Computed values

1. ZrTi3N4 in P4/mmm: PET-MAD-S 1.6 (machine-learned potential) cell volume V 82.50 Å³, number of formula units Z 1
2. hexagonal titanium molybdenum germanide TiMoGe2 in No. 187: PBE unit cell volume (4 atoms) 64.53 Å³
3. MgWSe4 in P2/c: LDA unit cell volume 269.4 Å³, number of formula units Z 2
4. hexagonal intermetallic ScAg3In2 in No. 194: r2SCAN conventional cell volume (Z = 2) 239.2 Å³
5. tetragonal intermetallic Zr4Ag in No. 139: EAM (force field) unit cell volume (10 atoms) 221.4 Å³, volume per atom 22.14 Å³
6. orthorhombic thallium tantalum oxide Tl3TaO4 in No. 44: r2SCANh unit-cell volume 343.0 Å³, number of atoms in the cell 16
7. tetragonal Cd8Co4Mg4CaSr2Ba in No. 139: HSE06 unit cell volume (40 atoms) 976.4 Å³
8. tetragonal zirconium germanide Zr2Ge in No. 139: r2SCAN unit cell volume 240.0 Å³, number of formula units Z 4, volume per atom 20.00 Å³
9. triclinic tin telluride Sn2Te3 in No. 1: PET-OMat-S (machine-learned potential) volume of the conventional unit cell (Z = 2) 342.0 Å³
10. tetragonal copper thallium gallium selenide Cu2TlGaSe4 in No. 121: HSEsol conventional cell volume (Z = 2) 366.4 Å³, volume per atom 22.90 Å³
11. cubic tantalum niobium ruthenium antimonide TaNb3Ru4Sb4 in No. 215: PBEsol cell volume 229.5 Å³, number of atoms in the cell 12, volume per atom 19.12 Å³
12. rhombohedral SiGe3 in No. 166: GFN1-xTB (tight binding) volume of the conventional unit cell (hexagonal axes) 569.4 Å³, number of atoms in the cell 24, volume per atom 23.73 Å³